First-principles data

Formula; Space group; System; Theory; Remark; Result
Hf₂ZrPd₄Sb₄; I4̄2m; -; r2SCAN shifted to the HSE06 gap; -; "refractive index at long wavelengths 4.02; electronic permittivity 16.2; refractive index at 589 nm 5.21; birefringence at long wavelengths 0.039; birefringence at 589 nm 0.187; onset of direct absorption at 1 per μm 1.34 eV"
Sr₃Pt₂Sn₃; Cmcm; -; DFT (r2SCAN); -; states at the Fermi level 0.62 per eV per atom
AgMoO₂(PO₄); P2₁/c; -; DFT (r2SCAN); -; "electrons per atom (filled shells, O 2p) 4.9; band centre from the valence band top (filled shells, O 2p) -3.44 eV"
Na₂CuNiF₆; P2₁/c; -; r2SCAN+U; -; electron effective mass 11.00 electron masses
SrNH; Pnma; N vacancy, in the growth that favours it most; r2SCAN with HSE06 band edges; further charges may be stable; formation energy with Fermi level at valence band top (charge +1) -1.89 eV
film of Pt(100) [Fm3̄m] on GaN(101̄0) [P6₃mc]; -; -; r2SCAN+rVV10; this method failed a lab check: work of separation; work of separation 2.95 J/m²
Ag₈Cd₃Sn₄VSe₁₂S₄; Cm; -; r2SCAN+rVV10; -; "density 5.52 g/cm³; energy above competing phases 74 meV/atom; cohesive energy 3.29 eV/atom"
Na₂(SH)Br; P2₁/m; -; DFT (r2SCAN); -; "energy above hull 5 meV/atom; cohesive energy 2.96 eV/atom; density 2.54 g/cm³"
titanium tin carbide MAX phase; P6₃/mmc; -; the Boltzmann equation for a metal (on r2SCAN's electron-phonon coupling, with PBEsol's spin-orbit correction); -; "mean free path of electrons at 300 K 9.9 nm; phonon-limited resistivity at 300 K 14.30 μΩ cm; resistivity at 300 K of a square wire 8 nm wide in r2SCAN, with any correction for spin-orbit coupling 20.7 μΩ cm; Drude lifetime of the electrons at 300 K in r2SCAN, with any correction for spin-orbit coupling 16.3 fs; ratio of the highest to the lowest resistivity by direction in r2SCAN, with any correction for spin-orbit coupling 2.66; phonon-limited resistivity at 300 K along the best direction in r2SCAN, with any correction for spin-orbit coupling 11.32 μΩ cm"
MgCoSn₂V₃(PO₄)₆; P1; -; r2SCAN+U shifted to the HSE06 gap; -; "refractive index at 589 nm (at 10° from a) 1.67; refractive index at 589 nm (at 44° from c) 1.63; refractive index at 589 nm (at 53° from c) 1.90"
C11H7O3Re; P-1; -; r2SCAN+rVV10; -; "mean Bader basin volume (Re) 16.1 Å³; mean Bader basin volume (H) 6.1 Å³; mean Bader basin volume (C) 10.7 Å³; mean Bader basin volume (O) 19.3 Å³"
O₀.₅₇₁₄Al₀.₂₈₅₇Mg₀.₁₄₂₉ glass; -; interstitial C, site-averaged, EF at VBM, referenced to graphite; DFT (r2SCAN); "the same calculation in HSE06 failed its lab check; a learned potential made the glass"; "formation energy (charge +3) 0.12 eV; formation energy (charge +2) 0.14 eV; formation energy (charge +1) 2.67 eV; formation energy (charge 0) 4.95 eV; formation energy (charge -1) 7.47 eV; formation energy (charge -2) 10.97 eV"